Computed values

Calculations on Ba6GeO8 (Fm-3m, cubic) with rigid-ion Morse (force field) yield a cell volume V (Z = 4) of 1213 Å³.
With r2SCAN, we obtain for intermetallic Fe15Ir (Pm-3m, cubic) a cell volume V (16 atoms) of 191.4 Å³.
Calculations on ScCu4P2 (R-3m) with r2SCAN yield a cell volume V (hexagonal axes) of 281.2 Å³, a number of formula units Z of 3 and a volume per atom of 13.39 Å³.
With r2SCAN, we obtain for intermetallic ReIr2 (Cmcm, orthorhombic) a cell volume V (Z = 4) of 171.0 Å³.
With PET-OMAD-S+D3(BJ) (machine-learned potential), we obtain for the gold zirconium sulfide Au4ZrS4 (I-42m, tetragonal) a cell volume V (Z = 2) of 375.2 Å³.
Calculations on Hf3TaNi4GaSn3 (P-42m) with r2SCAN yield a cell volume V (12 atoms) of 214.8 Å³.
Calculations on the sodium zinc arsenide NaZnAs (F-43m, cubic) with PET-OMat-S (machine-learned potential) yield a cell volume V of 256.4 Å³ and a number of formula units Z of 4.
Calculations on F2S9Zr5 (Cm, monoclinic) with r²SCAN+rVV10 yield a cell volume V (32 atoms) of 688.6 Å³ and a volume per atom of 21.52 Å³.